First-principles data

orthorhombic Ge2H6O2Se (Cmcm) by r2SCAN+D3(BJ) → unit-cell volume (Z = 4) 601.8 Å³
orthorhombic GaCu2SiPS3 (Pmn21) by r²SCAN → unit-cell volume (Z = 2) 289.9 Å³
tetragonal TiCuCdSe4 (I-4) by TM → unit-cell volume 345.3 Å³, number of formula units Z 2
monoclinic Gd2BaSe3 (C2/m) by r²SCAN → unit-cell volume (Z = 2) 334.8 Å³, volume per atom 27.90 Å³
triclinic Nb3TaN4O4 (P1) by PET-OMat-S (machine-learned potential) → unit-cell volume 132.7 Å³, number of formula units Z 1
monoclinic AcRb3Br6 (P21/c) by r2SCAN+rVV10 → unit-cell volume 815.4 Å³, number of atoms in the cell 20
A15 Nb3Ge by vdW-DF2 → unit-cell volume (8 atoms) 146.8 Å³, volume per atom 18.35 Å³
tetragonal Ba4SSe3 (P4/mmm) by PET-OMAD-S (machine-learned potential) → unit-cell volume 275.9 Å³, number of formula units Z 1
monoclinic BiSbTe2I2 (Pm) by rVV10 → unit-cell volume (6 atoms) 229.0 Å³
LaMgTiN3 (I4mm) by r²SCAN → unit-cell volume (12 atoms) 161.8 Å³
ZrPdNiGe (F-43m) by mBEEF → unit-cell volume (Z = 4) 241.8 Å³
hexagonal NbV3Hf2N6 (P-6m2) by r²SCAN → unit-cell volume 119.0 Å³, number of formula units Z 1
hexagonal Nb5P6 (P63/mcm) by GGA-PBEsol → unit-cell volume 360.9 Å³, number of formula units Z 2
Mg5InZn (P4/mmm) by optB86b-vdW → unit-cell volume (Z = 1) 155.4 Å³
Mg3CdO4 (R-3m) by GGA-PBEsol → unit-cell volume (hexagonal axes) 492.3 Å³, number of formula units Z 6
hexagonal Ga3Cu2La (P6/mmm) by TM → unit-cell volume (Z = 1) 100.9 Å³